Calculated properties

## CoNi3Be4 (Cmmm)
r2SCAN meta-GGA results
unit cell volume (Z = 2): 137.3 Å³

## orthorhombic AgCu3La4 (Pmm2)
r2SCAN meta-GGA results
conventional cell volume (Z = 1): 207.6 Å³
volume per atom: 25.95 Å³